When monoclinic RbLiCuAs (P21/m) ((001)-plane biaxial strain: +3%) is calculated with SevenNet-l3i5 (machine-learned potential), the average volume per atom is 27 Å³/atom.
When triclinic SrZnOsO5 (P-1) is calculated with HSE06, the calculated E_g is 0.6 eV.
When a V_C center in tetragonal Al2CS (P-4m2) is calculated with r²SCAN with HSE06 band edges (remark: further charges may be stable), the zero-phonon energy for electron capture at a centre of charge +4 is 0.92 eV, the E_rel (e⁻ capture at q = +4) is 0.74 eV, the mean phonon energy ħω for electron capture at q = +4 is 28 meV, the Huang–Rhys factor S (lower bound, electron capture, q = +4) is 26.6 and the classical energy barrier to non-radiative electron capture by the defect in charge state +4 is 0.01 eV.
We ran HSE06 on As_Si-H_i in zinc-blende Si0.5Ge0.5 (ordered alloy structure) (remark: As_Si–H_i can rearrange into a lower defect) and found that its binding energy of the complex (positive if bound) for Fermi level at the valence band maximum is -0.36 eV.
We ran r2SCAN on In7HfO12 (R-3) and found that its r2SCAN resistivity of a square wire of width 8 nm at 300 K is 79.1 μΩ cm.
We ran r2SCAN on tetragonal NbFeAl2 (P4/mmm) and found that its d ln M/d ln V is 2.97 and its K is 146 GPa.
When orthorhombic Ti3GaC (Cmcm) is calculated with r2SCAN, the Ti 3d PDOS at E_F (states/eV/Ti atom) is 0.93, the Ga 4s PDOS at E_F (states/eV/Ga atom) is 0.012, the Ga 4p PDOS at E_F (states/eV/Ga atom) is 0.15 and the C 2p PDOS at E_F (states/eV/C atom) is 0.047.
We ran r2SCAN on MoRh2Cu (I4/mmm) and found that its mean atoms-in-molecules (AIM) charge on Mo is 0.99 e, its mean atoms-in-molecules (AIM) charge on Rh is -0.50 e and its mean atoms-in-molecules (AIM) charge on Cu is 0.01 e.
When Mo5Si3 on CdTe(001) is calculated with r²SCAN with HSE06 band edges (remark: this method failed its lab check), the φ_Bn is 0.47 eV and the φ_Bp is 0.77 eV.
When cubic SrEuTcH6 (F-43m) is calculated with r2SCAN, the occupation n_1s per H atom is 1.2 and the hydrogen 1s band centre (filled states only, valence band top at zero) is -3.85 eV.
When the cubic ordered In0.25Ga0.75Sb(210) surface (P-43m) is calculated with r²SCAN+rVV10, the surface formation energy is 0.8 J/m2.
We ran r²SCAN+SOC on rhombohedral AgMnIn4S8 (R3m) and found that its magnetocrystalline anisotropy constant is 0.037 MJ/m³, its magnetic anisotropy energy (MAE) is 0.071 meV per magnetic atom and its net spin magnetization is 0.15 T.